Simulation summary

When SrNiCuSi (space group P-6m2) is calculated with r2SCAN, the real dielectric function ε1(633 nm) is -3.7 and the imaginary part of the dielectric function at 633 nm is 8.7.
We ran r2SCAN on HfZr6Zn2 (space group P-1) and found that its real dielectric function ε1(633 nm) is -5.7 and its imaginary part of the dielectric function at 633 nm is 22.
We ran r2SCAN on LaRh3Si2 (space group P6/mmm) and found that its real dielectric function ε1(633 nm) is 1.6 and its imaginary part of the dielectric function at 633 nm is 15.
We ran r2SCAN on ScMg2Ni (space group I4/mmm) and found that its real dielectric function ε1(633 nm) is -3.6 and its imaginary part of the dielectric function at 633 nm is 12.
When EuIn2 (space group P63/mmc) is calculated with r2SCAN, the real dielectric function ε1(633 nm) is 4.4 and the imaginary part of the dielectric function at 633 nm is 47.
We ran r2SCAN on Tb2Cu2In (space group P4/mbm) and found that its real dielectric function ε1(633 nm) is -2.1 and its imaginary part of the dielectric function at 633 nm is 15.
We ran r2SCAN on VCrMnIr (space group F-43m) and found that its real dielectric function ε1(633 nm) is 14 and its imaginary part of the dielectric function at 633 nm is 34.
When Cs3Cd4F12 (space group Im-3m) is calculated with r2SCAN, the real dielectric function ε1(633 nm) is 1.4 and the imaginary part of the dielectric function at 633 nm is 0.05.
We ran r2SCAN on BaPd3In5 (space group Cmcm) and found that its real dielectric function ε1(633 nm) is -8.1 and its imaginary part of the dielectric function at 633 nm is 11.
We ran r2SCAN on Y2PdGe (space group Amm2) and found that its real dielectric function ε1(633 nm) is 3.9 and its imaginary part of the dielectric function at 633 nm is 17.
We ran r2SCAN on Zr4CuZn (space group P4/mcc) and found that its real dielectric function ε1(633 nm) is -7.3 and its imaginary part of the dielectric function at 633 nm is 19.
We ran r2SCAN on Au6In2Sn (space group C2/m) and found that its real dielectric function ε1(633 nm) is -12 and its imaginary part of the dielectric function at 633 nm is 19.